Simulation summary

| Crystal | Space group | System | Theory | Result |
|---|---|---|---|---|
| GaAlP2 | P-4m2 | -2.4% biaxial strain in the (110) plane, other dimensions held | r2SCAN | average nearest-neighbor distance 2.326 Å; shortest Ga nearest-neighbour distance 2.324 Å; distance from gallium to the furthest atom in its first coordination sphere 2.328 Å |
| Ag2ZrSe3 | P1 | - | r2SCAN | distance to the convex hull 48 meV atom⁻¹; cohesive energy 3.98 eV atom⁻¹; density ρ 6.53 g/cm³ |